According to r2SCAN+rVV10, TaAs₂ [C2/m] has a magnetic moment of 0.00 μB per formula unit.
According to r2SCAN meta-GGA, Ga₉Mn₂Ba [P6/mmm] has a magnetic moment of 0.00 μB per formula unit.
At the HSEsol level, Ir3RhCo6 [P3m1] (remark: another spin order may be lower) shows a magnetic moment of 13.36 μB per formula unit.
At the r2SCAN meta-GGA level, NaFe2P2 [I4/mmm] shows a magnetic moment of 0.00 μB per formula unit.